{"formula": "ReLa2O6", "sg": "No. 139", "xc": "PBE", "total spin moment [μB/formula unit]": 0.33}
{"formula": "VAlAg4O6", "sg": "No. 31", "xc": "r2SCAN", "total spin moment [μB/formula unit]": 0.00}